Computed values

According to GGA-PBEsol, SnGeTi2O8 in Pmmm has a volume of the conventional unit cell (12 atoms) of 127.2 Å³ and a volume per atom of 10.60 Å³. According to HSE, monoclinic Na2AuCoO4 (sodium gold cobalt oxide) in Cm has a volume of the conventional unit cell of 229.5 Å³ and a number of formula units Z of 2. According to r²SCAN, vacancy-ordered double perovskite rubidium hexabromotellurate in Fm-3m has a volume of the conventional unit cell (Z = 4) of 1286 Å³ and a volume per atom of 35.72 Å³. According to PET-OMat-S (machine-learned potential), tetragonal PdCoSi4 (palladium cobalt silicide) in P4/mmm has a volume of the conventional unit cell (Z = 1) of 86.07 Å³ and a volume per atom of 14.34 Å³. According to MACE-MPA-0 (machine-learned potential), B3 beryllium selenide has a volume of the conventional unit cell of 142.1 Å³ and a number of formula units Z of 4. According to r²SCAN+rVV10, tetragonal Pt-Ag compound Pt4Ag in I4/m has a volume of the conventional unit cell (Z = 2) of 153.9 Å³. According to PET-MAD-S 1.6 (machine-learned potential), Si4GeSn3 in Cmm2 has a volume of the conventional unit cell of 409.1 Å³ and a number of formula units Z of 2. At the r²SCAN level, orthorhombic platinum digermanide in Pnnm shows a volume of the conventional unit cell of 106.2 Å³ and a number of formula units Z of 2. According to HSE, tetragonal Ce-Sn compound CeSn in I4_1/amd (remark: doubtful: the run may have ended in a false, metastable or unconverged electronic or spin state) has a volume of the conventional unit cell (8 atoms) of 230.8 Å³ and a volume per atom of 28.85 Å³. At the r²SCAN level, cubic Sr2RuAlS6 (strontium ruthenium aluminum sulfide) in Fm-3m shows a volume of the conventional unit cell (Z = 4) of 832.7 Å³. According to HSEsol, orthorhombic nickel(II) oxide in Cmcm has a volume of the conventional unit cell (Z = 4) of 71.30 Å³. At the r²SCAN level, triclinic BiBa4P3O10 in P1 (remark: doubtful: this method may have relaxed the cell to another structure than the given one) shows a volume of the conventional unit cell (Z = 1) of 318.2 Å³ and a volume per atom of 17.68 Å³. According to BEEF-vdW, orthorhombic WTi2Ge2Si4 in C222 has a volume of the conventional unit cell of 260.6 Å³ and a number of atoms in the cell of 18. According to DFT-LDA, tetragonal SnSi2CGe2 in I-4m2 has a volume of the conventional unit cell (12 atoms) of 224.0 Å³. According to GGA-PBEsol, orthorhombic Hf-Zr-Au-Sn compound HfZr5AuSn in Pmm2 has a volume of the conventional unit cell of 165.6 Å³ and a number of atoms in the cell of 8. At the PET-MAD-S 1.6 (machine-learned potential) level, CdTiWO6 in P-31c shows a volume of the conventional unit cell of 217.0 Å³ and a number of formula units Z of 2.